DFT results

At the PET-MAD-S 1.6 (machine-learned potential) level, ScInSn (#216) shows a volume of the unit cell of 315.8 Å³ and a number of formula units Z of 4.
According to r2SCAN, K2In3 (#139) has a unit-cell volume (Z = 4) of 716.8 Å³.
At the r2SCAN level, ZnTiF6 (Fm-3m) shows a cell volume V (Z = 4) of 466.6 Å³.
At the MACE-MPA-0 (machine-learned potential) level, BaPbSO6 (#216) shows a unit-cell volume of 603.5 Å³, a number of formula units Z of 4 and a volume per atom of 16.76 Å³.